Calculated properties

r²SCAN+rVV10 run on BaMg2P2 in Fddd finished: Vzz at the Ba nucleus = 9.61 ×10²¹ V/m², ηQ(Ba) = 0.75, absolute value of the nuclear quadrupole coupling constant of barium = 54.8 MHz, position of the highest-frequency peak in the barium NQR spectrum = 29.9 MHz, Vzz at the Mg nucleus = -0.66 ×10²¹ V/m², ηQ(Mg) = 0.77
r²SCAN+U run on Cs2V3MoF12 in R-3m finished: Vzz at the Cs nucleus = -0.13 ×10²¹ V/m², ηQ(Cs) = 0.00, absolute value of the nuclear quadrupole coupling constant of cesium = 0.011 MHz, position of the highest-frequency peak in the cesium NQR spectrum = 0.002 MHz, Vzz at the V nucleus = 1.37 ×10²¹ V/m², ηQ(V) = 0.69
r²SCAN+rVV10 run on olivine-type Ca2GeS4 finished: Vzz at the Ge nucleus = -1.74 ×10²¹ V/m², ηQ(Ge) = 0.35, absolute value of the nuclear quadrupole coupling constant of germanium = 8.23 MHz, position of the highest-frequency peak in the germanium NQR spectrum = 1.36 MHz
r2SCAN meta-GGA run on Ba3Au3Al in C2/m finished: Vzz at the Al nucleus = 1.29 ×10²¹ V/m², ηQ(Al) = 0.26, absolute value of the nuclear quadrupole coupling constant of aluminum = 4.58 MHz, position of the highest-frequency peak in the aluminum NQR spectrum = 1.35 MHz
r2SCAN meta-GGA run on RhPd3Sb2 in C2/m finished: Vzz at the Rh nucleus = -5.76 ×10²¹ V/m², ηQ(Rh) = 0.31, Vzz at the Sb nucleus = -10.7 ×10²¹ V/m², ηQ(Sb) = 0.96, absolute value of the nuclear quadrupole coupling constant of antimony = 141 MHz, position of the highest-frequency peak in the antimony NQR spectrum = 37.6 MHz
r2SCAN meta-GGA run on La3MgSn12 in P4/mmm finished: Vzz at the Mg nucleus = -0.10 ×10²¹ V/m², ηQ(Mg) = 0.00, absolute value of the nuclear quadrupole coupling constant of magnesium = 0.492 MHz, position of the highest-frequency peak in the magnesium NQR spectrum = 0.148 MHz
r2SCAN meta-GGA run on SrMg2P2 in P-3m1 finished: Vzz at the Sr nucleus = -1.25 ×10²¹ V/m², ηQ(Sr) = 0.00, absolute value of the nuclear quadrupole coupling constant of strontium = 9.23 MHz, position of the highest-frequency peak in the strontium NQR spectrum = 1.54 MHz, Vzz at the Mg nucleus = 0.23 ×10²¹ V/m², ηQ(Mg) = 0.00
r²SCAN+rVV10 run on La6P2Te3S in C2/m finished: Vzz at the P nucleus = 0.33 ×10²¹ V/m², ηQ(P) = 0.44, Vzz at the S nucleus = -0.25 ×10²¹ V/m², ηQ(S) = 0.52, absolute value of the nuclear quadrupole coupling constant of sulfur = 0.418 MHz, position of the highest-frequency peak in the sulfur NQR spectrum = 0.218 MHz
r2SCAN meta-GGA run on CaMo2Ge2C in P4/mmm finished: Vzz at the C nucleus = 2.96 ×10²¹ V/m², ηQ(C) = 0.00
r2SCAN meta-GGA run on ScMgAu4 in C2/m finished: Vzz at the Sc nucleus = -0.91 ×10²¹ V/m², ηQ(Sc) = 0.72, absolute value of the nuclear quadrupole coupling constant of scandium = 4.87 MHz, position of the highest-frequency peak in the scandium NQR spectrum = 0.986 MHz, Vzz at the Mg nucleus = -0.30 ×10²¹ V/m², ηQ(Mg) = 0.21
r2SCAN meta-GGA run on silver iron sulfide (AgFeS2) in I-42d finished: Vzz at the Ag nucleus = 3.90 ×10²¹ V/m², ηQ(Ag) = 0.00, Vzz at the Fe nucleus = -0.37 ×10²¹ V/m², ηQ(Fe) = 0.00, Vzz at the S nucleus = -1.13 ×10²¹ V/m², ηQ(S) = 0.84
r²SCAN+rVV10 run on KNa3Au2Bi2 in Pm finished: Vzz at the K nucleus = -1.23 ×10²¹ V/m², ηQ(K) = 0.05, absolute value of the nuclear quadrupole coupling constant of potassium = 1.79 MHz, position of the highest-frequency peak in the potassium NQR spectrum = 0.897 MHz
r2SCAN meta-GGA run on YFe2SiP in I4mm finished: Vzz at the Y nucleus = -4.43 ×10²¹ V/m², ηQ(Y) = 0.23, Vzz at the Fe nucleus = -0.35 ×10²¹ V/m², ηQ(Fe) = 0.95, Vzz at the Si nucleus = 3.57 ×10²¹ V/m², ηQ(Si) = 0.21
r2SCAN meta-GGA run on KBBF (KBe2(BO3)F2) in R32 finished: Vzz at the K nucleus = 2.87 ×10²¹ V/m², ηQ(K) = 0.00, absolute value of the nuclear quadrupole coupling constant of potassium = 4.18 MHz, position of the highest-frequency peak in the potassium NQR spectrum = 2.09 MHz, Vzz at the Be nucleus = -0.187 ×10²¹ V/m², ηQ(Be) = 0.00
r2SCAN meta-GGA run on ZnIn2TiO6 in R3 finished: Vzz at the Zn nucleus = 6.66 ×10²¹ V/m², ηQ(Zn) = 0.00, absolute value of the nuclear quadrupole coupling constant of zinc = 19.6 MHz, position of the highest-frequency peak in the zinc NQR spectrum = 5.89 MHz, Vzz at the Ti nucleus = 2.54 ×10²¹ V/m², ηQ(Ti) = 0.00
r2SCAN meta-GGA run on Li3CmBi2 in P-3m1 finished: Vzz at the Bi nucleus = 3.38 ×10²¹ V/m², ηQ(Bi) = 0.00, absolute value of the nuclear quadrupole coupling constant of bismuth = 34.5 MHz, position of the highest-frequency peak in the bismuth NQR spectrum = 5.75 MHz
r2SCAN meta-GGA run on Zr2Ni2Si3 in Cmcm finished: Vzz at the Ni nucleus = 2.32 ×10²¹ V/m², ηQ(Ni) = 0.52, absolute value of the nuclear quadrupole coupling constant of nickel = 9.08 MHz, position of the highest-frequency peak in the nickel NQR spectrum = 4.74 MHz
r²SCAN+rVV10 run on Fr2SnCl6 in Fm-3m finished: Vzz at the Fr nucleus = 0.00 ×10²¹ V/m², Vzz at the Sn nucleus = 0.00 ×10²¹ V/m², Vzz at the Cl nucleus = 16.5 ×10²¹ V/m², ηQ(Cl) = 0.00, absolute value of the nuclear quadrupole coupling constant of chlorine = 32.7 MHz, position of the highest-frequency peak in the chlorine NQR spectrum = 16.3 MHz
r2SCAN meta-GGA run on NbV2Co9 in P4/mmm finished: Vzz at the Nb nucleus = -0.05 ×10²¹ V/m², ηQ(Nb) = 0.00, absolute value of the nuclear quadrupole coupling constant of niobium = 0.410 MHz, position of the highest-frequency peak in the niobium NQR spectrum = 0.068 MHz, Vzz at the V nucleus = 0.20 ×10²¹ V/m², ηQ(V) = 0.00
r2SCAN meta-GGA run on Sc4MgCo3 in P4/mmm finished: Vzz at the Mg nucleus = -0.79 ×10²¹ V/m², ηQ(Mg) = 0.00, absolute value of the nuclear quadrupole coupling constant of magnesium = 3.78 MHz, position of the highest-frequency peak in the magnesium NQR spectrum = 1.13 MHz
r2SCAN meta-GGA run on LiBaNb2O6F in I-4m2 finished: Vzz at the F nucleus = 2.59 ×10²¹ V/m², ηQ(F) = 0.00
r²SCAN+rVV10 run on LiAgAt2 in P3m1 finished: Vzz at the Li nucleus = 0.011 ×10²¹ V/m², ηQ(Li) = 0.00, absolute value of the nuclear quadrupole coupling constant of lithium = 0.010 MHz, position of the highest-frequency peak in the lithium NQR spectrum = 0.005 MHz, Vzz at the Ag nucleus = -0.48 ×10²¹ V/m², ηQ(Ag) = 0.00
r²SCAN+rVV10 run on CdTcCl6 in P-31m finished: Vzz at the Cd nucleus = -4.28 ×10²¹ V/m², ηQ(Cd) = 0.01, Vzz at the Tc nucleus = 1.18 ×10²¹ V/m², ηQ(Tc) = 0.03, absolute value of the nuclear quadrupole coupling constant of technetium = 3.70 MHz, position of the highest-frequency peak in the technetium NQR spectrum = 0.616 MHz
r²SCAN+rVV10 run on CdCON2H4Cl2 in P-1 finished: Vzz at the Cd nucleus = -2.19 ×10²¹ V/m², ηQ(Cd) = 0.78, Vzz at the C nucleus = 2.78 ×10²¹ V/m², ηQ(C) = 0.17, Vzz at the O nucleus = 12.9 ×10²¹ V/m², ηQ(O) = 0.50